crystal	space group	method	surface energy of the lowest termination of the easiest face [J/m²]	work function of the lowest termination of the easiest face [eV]
HgSn3SbAs	P21/m	r2SCAN+rVV10	0.44	4.45